First-principles data

Zr-Cu-Au-Al compound Zr₃Cu₂AuAl₃ (P6̄2m) by r2SCAN meta-GGA (remark: doubtful) -> electrical resistivity at 300 K 125.9 uOhm cm
SrPd2Al2 (P4/nmm) by r2SCAN meta-GGA -> density of electronic states at εF 0.49 per eV per atom
grossite Al₄CaO₇, Al-site Mg (Mg_Al), site 8f at 0.12 0.44 0.74 by r2SCAN with HSE06 band edges (remark: further charges may be stable) -> charge-state transition level (0/-) referenced to the VBM 1.87 eV, charge-state transition level (0/-) under the CBM 3.95 eV
Ge2Sb2Te3 (R-3m) by r2SCAN+rVV10 -> total magnetic moment per atom 0.00 μB/atom
Ac-Mg-Ga compound AcMg₄Ga₂ (Cmmm) by r2SCAN meta-GGA -> total magnetic moment per atom 0.00 μB/atom
Mn₃O₅B (Pbam) by r2SCAN+U -> mean-field ordering temperature 593 K, Weiss constant θ 18 K
zirconium gallium nitride (Zr₁₀Ga₆N) (P3̄1m) by r2SCAN meta-GGA -> critical temperature for superconductivity with Coulomb parameter μ* = 0.10 8.3 K, critical temperature for superconductivity with Coulomb parameter μ* = 0.16 5.2 K
P3₁21 BaZnO₂(011̄2) on top of I4/mmm Ba₂SnO₄(001) by r2SCAN+rVV10 -> ideal work of separation (W_sep) 0.873 J/m², minimum atom–atom distance between film and substrate 2.11 angstrom, interface dipole potential 1.17 eV
zinc vanadium oxide (ZnV₃O₇) (Pnma) by r2SCAN+U -> theoretical minimum vertical gap between the valence and conduction bands 1.82 eV
lithium copper magnesium fluoride (Li₂CuMgF₆) (P1) by r2SCAN meta-GGA -> ΔEf -2.94 eV per atom
lithium molybdenum oxide (LiMo₂O₄) (C2/c) by HSE06 hybrid DFT -> theoretical VBM–CBM gap 1.47 eV
barium magnesium telluride (BaMgTe₂) (Pnma), Te-site I (I_Te), site 4c at 0.13 0.25 0.75, in the growth that favours it most by r2SCAN+rVV10 with HSE06 band edges -> formation energy (EF = Eg/2) -0.19 eV
CdZnTe2 (P3m1), Te on Zn's site by r2SCAN+rVV10 with HSE06 band edges (remark: further charges may be stable) -> charge-state transition level (+/0) referenced to the VBM 0.21 eV, charge-state transition level (+/0) under the CBM 1.47 eV, charge-state transition level (0/2-) referenced to the VBM 1.14 eV, charge-state transition level (0/2-) under the CBM 0.55 eV
largely disordered Al3Ni on amorphous HfO2 with 2 O/nm² between them by r2SCAN with HSE06 band edges (remark: a learned potential made the glass; doubtful) -> p-type Schottky barrier 4.479 eV
SrBa₂Ge₁₂O₂₇ (C2) by r2SCAN meta-GGA -> average Bader volume of Ba 25.3 Å^3, average Bader volume of Sr 19.1 Å^3, average Bader volume of Ge 7.1 Å^3, average Bader volume of O 14.7 Å^3
PdI₂O₆ (Pbca), Cu in an interstitial position (Cuᵢ) by HSE06 hybrid DFT -> charge-state transition level (2+/+) referenced to the VBM 0.40 eV, charge-state transition level (2+/+) under the CBM 2.45 eV, charge-state transition level (+/0) referenced to the VBM 2.11 eV, charge-state transition level (+/0) under the CBM 0.74 eV
Sr₁₀Si₁₀O (Immm) by r2SCAN meta-GGA -> real part of the dielectric function at 633 nm 8.1, Im(ε) at 633 nm 12
LiLa2Ge4Si2 (Cmmm) by r2SCAN meta-GGA -> EFG asymmetry parameter η at the Si site 0.75
Sr₂SeH₂ (I4/mmm) by MS2 (remark: doubtful) -> hole effective mass (harmonic mean over directions) 0.930 m₀
C₈H₁₃I₂NO (P2₁) by r2SCAN+rVV10 -> b-axis hole effective mass 9.8 m₀, hole effective mass at 18° from the a* axis 18 m₀
SrHfO3 (Imma), holes by HSE06+SOC -> Seebeck coefficient at 900 K and a carrier concentration of 1e+18 cm⁻³ 875 μV/K, Seebeck coefficient at 900 K and a carrier concentration of 1e+19 cm⁻³ 677 μV/K, Seebeck coefficient at 900 K and a carrier concentration of 1e+20 cm⁻³ 479 μV/K, Seebeck coefficient at 900 K and a carrier concentration of 1e+21 cm⁻³ 284 μV/K
Se (P21) by rVV10 -> theoretical VBM–CBM gap 0.62 eV [experiment: Se (P3121): band gap = 1.74 eV]
cesium yttrium actinium sulfide (Cs₂YAcS₄) (P2/m) by r2SCAN+rVV10 shifted to the HSE06 gap -> static index of refraction (electronic only) 2.12, optical dielectric constant 4.49, optical constant n at 589 nm 2.21, long-wavelength birefringence 0.063, Δn(589 nm) 0.080, Abbe value 16
titanium bismuth selenide (Ti₂BiSe) (P2₁/c) by r2SCAN meta-GGA -> number of electrons in occupied 4p states per Se atom 4.6, EF-referenced center of mass of the occupied Se 4p partial DOS -4.98 eV
uranium palladium silicide (UPd₂Si₂) (Fmmm) by DFT (PBEsol) -> unit cell dimension a 5.653 angstrom, unit-cell parameter b 5.662 angstrom, unit-cell edge length c 10.24 angstrom
silver cobalt fluoride (Ag₂CoF₄) (Pbca) by r2SCAN+U -> conduction-band effective mass 0.53 m₀
CdSe (R3m) by r2SCAN+rVV10 and r2SCAN -> maximum TSM electromechanical coupling k² 2.9 %, maximum clamped-film piezoelectric constant e31,f 0.31 C/m2, maximum thin-film energy harvesting figure of merit 1.1 GPa
As₂OS₂ (P1) by r2SCAN+rVV10 -> shortest As–O distance 1.79 angstrom, shortest As–S distance 2.27 angstrom
ordered MoSe₀.₅S₁.₅ (P3m1), Mo-site Ni (Ni_Mo), site 1b at 1/3 2/3 0.49 by HSE06 hybrid DFT -> charge-state transition level (+/0) referenced to the VBM 0.08 eV, charge-state transition level (+/0) under the CBM 1.09 eV, charge-state transition level (0/-) referenced to the VBM 0.76 eV, charge-state transition level (0/-) under the CBM 0.41 eV
Ti-V-W compound TiV₂W (F4̄3m) by r2SCAN meta-GGA -> ε2^inter(0.5 eV) 75, ε2^inter(0.75 eV) 61, ε2^inter(1 eV) 61, ε2^inter(1.25 eV) 37, ε2^inter(1.5 eV) 23, ε2^inter(2 eV) 23
BaZrB₂O₆ (R3̄), O-site N (N_O) by r2SCAN with HSE06 band edges -> E_ZPL (electron capture, initial charge 0) 3.60 eV, lattice reorganization energy λ (e⁻ capture, initial q = 0) 1.41 eV, avg. phonon energy (e⁻ capture at q = 0) 76 meV, lower bound on the electron–phonon coupling strength (Huang–Rhys S) for electron capture at defect charge 0 18.4, classical barrier for electron capture by multiphonon emission at a center of charge 0 0.85 eV, emission peak energy for radiative electron capture in charge state 0 2.19 eV
Ag₂GeS₂Te (Imm2), (100) surface, 6.2 Å film by HSE06 hybrid DFT -> theoretical direct gap Eg,dir 1.717 eV